First-principles data

r²SCAN predicts that O3-NaRhO2 has a cell volume (hexagonal axes) of 128.9 Å³, a number of atoms in the cell of 12 and a volume per atom of 10.74 Å³.
SevenNet-0 (machine-learned potential) gives SmNi2B2C in I4/mmm a cell volume of 134.4 Å³ and a number of atoms in the cell of 12.
GFN1-xTB (tight binding) predicts that Ga4NPAs2 in Amm2 has a cell volume (Z = 2) of 331.7 Å³.
CHGNet 0.3.0 (machine-learned potential) gives Pd4SiGe3 in P21/m a cell volume of 259.5 Å³ and a number of formula units Z of 2.
HSE gives CoNiZnSn in F-43m (remark: doubtful) a cell volume of 224.4 Å³, a number of formula units Z of 4 and a volume per atom of 14.03 Å³.
GGA-PBEsol predicts that RaMg2S3 in Immm has a cell volume (Z = 2) of 279.5 Å³ and a volume per atom of 23.29 Å³.
LDA gives MgY2NiAg in Cmmm a cell volume of 413.4 Å³, a number of formula units Z of 4 and a volume per atom of 20.67 Å³.
EAM (force field) gives Cu3Al in Pm-3n a cell volume (8 atoms) of 107.5 Å³.